First-principles data

formula; symmetry; theory; result
MgSn5; #189; MACE-MPA-0 (machine-learned potential); cell volume V (6 atoms) 159.1 Å³
In3Ga3P2As4; #156; BLYP; "cell volume V 331.1 Å³; number of atoms in the cell 12"
WFeIrRh; #119; PET-OMat-S (machine-learned potential); "cell volume V 112.5 Å³; number of atoms in the cell 8; volume per atom 14.06 Å³"
CdHg3Se4; P-43m; Stillinger-Weber (force field); "cell volume V 224.3 Å³; number of formula units Z 1; volume per atom 28.03 Å³"
C10Br8N2; #14; SevenNet-0+D3(BJ) (machine-learned potential); "cell volume V 826.5 Å³; number of formula units Z 2"
skutterudite IrSb3; -; r2SCAN; cell volume V (Z = 8) 811.5 Å³
Bi2GeSe5; P21/c; r2SCAN; "cell volume V 1990 Å³; number of atoms in the cell 64"
LiBaBO3; #12; OFR2; "cell volume V 290.6 Å³; number of formula units Z 4"
PdInSn; #216; MS-B86bl; cell volume V (Z = 4) 264.3 Å³
Sr6LiMgIn4; #12; r2SCAN; "cell volume V 824.5 Å³; number of atoms in the cell 24"
NbZr3C4; Pmmm; vdW-DF2; "cell volume V 105.9 Å³; number of atoms in the cell 8"
C4Cl3CoO4Ge; #146; HSE06+D3(BJ); "cell volume V (hexagonal axes) 762.2 Å³; number of atoms in the cell 39"
SrPtSi; #109; r2SCAN; "cell volume V (Z = 4) 271.9 Å³; volume per atom 22.66 Å³"
NaCoAs; #129; r2SCAN; "cell volume V 104.6 Å³; number of formula units Z 2; volume per atom 17.44 Å³"
Y2TaTe5; #2; r2SCAN+rVV10; "cell volume V 1033 Å³; number of formula units Z 4"
Cr2Ni9Al; P4/mmm; r2SCAN; "cell volume V (12 atoms) 131.5 Å³; volume per atom 10.96 Å³"
InB3N4; #187; rev-vdW-DF2; cell volume V (8 atoms) 96.91 Å³
NaLiS; #216; PBEsol+D3(BJ); cell volume V (12 atoms) 220.6 Å³
Hf2PtPb; #123; PBEsol; "cell volume V 78.07 Å³; number of atoms in the cell 4"
W3Te2Br2; #146; r2SCAN+D4; "cell volume V (hexagonal axes) 1064 Å³; number of formula units Z 6"
Na2Co2WO6; #160; r2SCAN+U; cell volume V (hexagonal axes, Z = 6) 871.2 Å³
PbZnSSe; #187; rev-vdW-DF2; "cell volume V 236.5 Å³; number of atoms in the cell 8"
Hg2Cd5S7; #119; HSE06; "cell volume V 717.4 Å³; number of atoms in the cell 28"
cubic CsCdBr3; -; r2SCAN+rVV10; "cell volume V 165.9 Å³; number of formula units Z 1; volume per atom 33.17 Å³"